DFT results

WCsCl6 (No. 15) / r2SCAN / K0: 10 GPa
Pt3Pd6Tl2Cd (C2/m) / PBEsol / K0: 182 GPa